Calculated properties

When NaLiB2N2H10 in P-1 is calculated with r2SCAN+rVV10, the shear modulus μ is 7.0 GPa, the Young's modulus of elasticity is 18.6 GPa, the Poisson's ratio is 0.32, the D_calc is 1.13 g/cc, the bulk modulus B is 14.9 GPa and the A_U is 5.5. We ran r2SCAN+U on rhombohedral NiO2 in No. 166 and found that its shear modulus μ is 44 GPa and its Young's modulus of elasticity is 108 GPa. We ran r2SCAN meta-GGA on La3AgSiSe7 in P63 and found that its shear modulus μ is 28.9 GPa, its Young's modulus of elasticity is 74.0 GPa, its Poisson's ratio is 0.28, its D_calc is 5.85 g/cc, its bulk modulus B is 56.2 GPa and its A_U is 0.02. When rhombohedral Sc8As4S3 in No. 166 is calculated with r2SCAN meta-GGA, the shear modulus μ is 58 GPa and the Young's modulus of elasticity is 143 GPa. We ran r2SCAN meta-GGA on tetragonal Rh3Ge in No. 140 and found that its shear modulus μ is 79 GPa and its Young's modulus of elasticity is 214 GPa. When monoclinic Ni2Mo3Cl14 in No. 12 is calculated with r2SCAN+U+rVV10, the shear modulus μ is 12 GPa and the Young's modulus of elasticity is 31 GPa. We ran r2SCAN meta-GGA on Mg3In13 in P4/mmm and found that its shear modulus μ is 8.1 GPa, its Young's modulus of elasticity is 23.0 GPa, its Poisson's ratio is 0.41, its D_calc is 6.55 g/cc, its bulk modulus B is 44.2 GPa and its A_U is 0.32. We ran r2SCAN meta-GGA on orthorhombic AgNiSbS3 in No. 19 and found that its shear modulus μ is 10.4 GPa, its Young's modulus of elasticity is 28.1 GPa, its Poisson's ratio is 0.36, its D_calc is 5.00 g/cc, its bulk modulus B is 29.4 GPa and its A_U is 1.2. We ran r2SCAN meta-GGA on hcp Eu in No. 194 and found that its shear modulus μ is 6.7 GPa, its Young's modulus of elasticity is 17.4 GPa, its Poisson's ratio is 0.29, its D_calc is 5.91 g/cc and its A_U is 3.3. When Eu (Im-3m) is measured, the shear modulus is 7.9 GPa and the density is 5.244 g/cm³ (298 K). When Eu (bcc, Im-3m) is measured, the Young's modulus is 18.2 GPa (298 K) and the Poisson's ratio is 0.167. When Rh2GeSi in P21/m is calculated with r2SCAN meta-GGA, the shear modulus μ is 80.7 GPa, the Young's modulus of elasticity is 212 GPa, the Poisson's ratio is 0.31, the D_calc is 8.86 g/cc, the bulk modulus B is 177 GPa and the A_U is 1.4. We ran r2SCAN+rVV10 on monoclinic C3H6ClNO in No. 14 and found that its shear modulus μ is 6.2 GPa, its Young's modulus of elasticity is 16.3 GPa, its Poisson's ratio is 0.32, its D_calc is 1.52 g/cc, its bulk modulus B is 14.5 GPa and its A_U is 1.2. We ran r2SCAN meta-GGA on tetragonal CoNi in No. 129 and found that its shear modulus μ is 109 GPa, its Young's modulus of elasticity is 282 GPa, its Poisson's ratio is 0.29, its D_calc is 9.20 g/cc, its bulk modulus B is 221 GPa and its A_U is 0.96. In experiments on CoNi (fcc, Fm-3m), the shear modulus is 69.6 GPa and the Young's modulus is 183.4 GPa (tensile test).